First-principles data

GGA-PBEsol gives orthorhombic HfNa2K2Te4 (C222) (remark: without LO-TO splitting) a highest optical phonon frequency at Γ of 222 cm⁻¹.

r²SCAN+rVV10 gives monoclinic SnURb2Se4 (P2/m) a nearest-neighbour U–Se distance of 2.80 Å, a nearest-neighbour Sn–Se distance of 3.00 Å and a nearest-neighbour Rb–Se distance of 3.36 Å.

r²SCAN predicts that monoclinic Ga8Pt2Rh (C2/m) has a shear modulus of 39.3 GPa, a Young's modulus of elasticity of 105 GPa, a Poisson's ratio of 0.33, a density of 9.70 g/cm3, an incompressibility K of 97.1 GPa and an elastic anisotropy index Aᵁ of 3.0.

GGA-PBEsol predicts that Ta3Cr5 (P4/mmm) (on the lattice of V3Cr5) has a calculated Eg of 0.0 eV.

r²SCAN predicts that monoclinic Zr3Te (P2_1/m) has a formation enthalpy of -0.5 eV/atom.

r²SCAN gives a monoclinic YCsP2O7(0 0 1) slab (P2_1/c) (terminated by O over O and Cs) a calculated Eg(surface) of 5.31 eV.

r²SCAN gives hexagonal MoHf6Sb2 (P-62m) a lightness (L*) of 77, an a* (CIELAB colour) of 0.00, a b* coordinate in CIELAB colour space of 1 and a CIELAB chroma C* of 1.

GGA-PBEsol gives rhombohedral HfZnO3 (R3c) a total (electronic + ionic) dielectric constant of 28.

r²SCAN predicts that orthorhombic GaRuPuH2 (Cmcm) has a Ga 4s electron count per atom (filled states) of 1.0, a gallium 4s band centre (filled states only, Fermi level at zero) of -6.68 eV, a Ga 4p electron count per atom (filled states) of 1.8, a gallium 4p band centre (filled states only, Fermi level at zero) of -2.70 eV, a H 1s electron count per atom (filled states) of 1.0 and a hydrogen 1s band centre (filled states only, Fermi level at zero) of -5.70 eV.

r²SCAN predicts that non-crystalline germanium-antimony-selenium-sulfur (13 at.% Ge, 35 at.% Sb, 16 at.% Se and 36 at.% S) (remark: a learned potential made the glass) has a static dielectric constant of 17.4.

r²SCAN predicts that TiNi12Ge3 (P4/mmm) has a real part of the dielectric function at 633 nm of -13 and an imaginary dielectric function ε2(633 nm) of 30.

r²SCAN predicts that AgGe2AsS6 (C2/c) has an electron effective mass in a direction tilted 10 degrees from the perpendicular to the ab plane of 0.84 m_0, an electron m* (∥ b) of 1.5 m_0 and an electron effective mass in a direction tilted 10 degrees from the a axis of 1.7 m_0.